Compound	Symmetry	Method	Holes' deformation potential [eV]
wurtzite InP	P63mc	strained cells' levels (r²SCAN, without spin-orbit coupling)	2.3